Compound  Symmetry  Theory  Remark  Result
Ti4MoN5  I4/mmm  MACE-MPA-0 (machine-learned potential)  -  unit cell volume 193.9 Å³; number of atoms in the cell 20
K3CaPu2O9  P-3m1  r²SCAN  -  unit cell volume 231.4 Å³; number of atoms in the cell 15; volume per atom 15.43 Å³
Al5PtNi2  I4/mmm  rev-vdW-DF2  -  unit cell volume (Z = 2) 215.3 Å³; volume per atom 13.46 Å³
Au5Cu6Zn  Immm  r2SCAN+D4  -  unit cell volume 338.2 Å³; number of atoms in the cell 24; volume per atom 14.09 Å³
MgZrIrIn  F-43m  GGA-PBEsol  -  unit cell volume (16 atoms) 282.0 Å³; volume per atom 17.62 Å³
YFe2Co2B  Cmmm  r²SCAN  -  unit cell volume 309.8 Å³; number of formula units Z 4
CsSnSb  P3m1  GGA-PBEsol  -  unit cell volume (3 atoms) 119.2 Å³
MgY2S3  P-3m1  PET-OMAD-S (machine-learned potential)  -  unit cell volume 116.9 Å³; number of atoms in the cell 6; volume per atom 19.48 Å³
MnCoAlSn  F-43m  GGA-PBE  -  unit cell volume (Z = 4) 243.2 Å³; volume per atom 15.20 Å³
Co14NiGe  Amm2  r²SCAN  -  unit cell volume (Z = 2) 346.6 Å³
Y-211 (BaY2CuO5)  -  r2SCAN+U  -  unit cell volume (36 atoms) 493.2 Å³
Cs3KV2Br9  C2/m  r2SCAN+U+rVV10  -  unit cell volume (30 atoms) 993.6 Å³
MAX-phase Ti2CGe  -  LDA  -  unit cell volume 101.4 Å³; number of atoms in the cell 8; volume per atom 12.68 Å³
Al3PAsSb  Imm2  GGA-PBEsol  -  unit cell volume (12 atoms) 287.1 Å³
Ba3TiO5  P-43m  MACE-MPA-0 (machine-learned potential)  -  unit cell volume (9 atoms) 183.8 Å³
Nb3O7  C2/m  r²SCAN  -  unit cell volume (60 atoms) 838.2 Å³; volume per atom 13.97 Å³
Ti2AlSn  I-4m2  r²SCAN  -  unit cell volume 141.3 Å³; number of atoms in the cell 8
Cs2PtCl5  P4/mmm  r²SCAN  -  unit cell volume (8 atoms) 268.9 Å³
MgYPd4SnPb  C2/m  PET-OMat-S (machine-learned potential)  -  unit cell volume 609.5 Å³; number of formula units Z 4
CsAgNpS3  Cmcm  r²SCAN  -  unit cell volume (24 atoms) 669.1 Å³
Hg3ZnSe4  R3m  Stillinger-Weber (force field)  -  unit cell volume (hexagonal axes, 24 atoms) 639.1 Å³; volume per atom 26.63 Å³
CaCe2O4  Fd-3m  r²SCAN  -  unit cell volume 1002 Å³; number of formula units Z 8
TiNi3Al2  P4/mmm  PET-OMat-S (machine-learned potential)  -  unit cell volume 75.15 Å³; number of atoms in the cell 6
NaCdPO4  I-4  GGA-PBEsol  -  unit cell volume (Z = 2) 216.4 Å³
Cs2KMoBr6  Fm-3m  GGA-PBEsol  -  unit cell volume (40 atoms) 1425 Å³; volume per atom 35.63 Å³
Sc2BiAlO6  P-6m2  r²SCAN  -  unit cell volume (10 atoms) 128.8 Å³; volume per atom 12.88 Å³
GaVO4  I4_1/a  r²SCAN  doubtful: a label or description may not fit the structure that was computed  unit cell volume 285.3 Å³; number of atoms in the cell 24
Li2MgSnSe4  I-4  r2SCAN+rVV10  -  unit cell volume 406.4 Å³; number of atoms in the cell 16
Zr2TiO3  P-6  r²SCAN  -  unit cell volume (Z = 1) 71.76 Å³
Ti3GaO6  R3  GGA-PBEsol  -  unit cell volume (hexagonal axes, 30 atoms) 304.6 Å³
anti-Ruddlesden-Popper Ca4Sb2O  I4/mmm  PET-OMAD-S (machine-learned potential)  -  unit cell volume (14 atoms) 346.9 Å³
BaRu2Sb2  I4/mmm  HSEsol  -  unit cell volume 231.3 Å³; number of atoms in the cell 10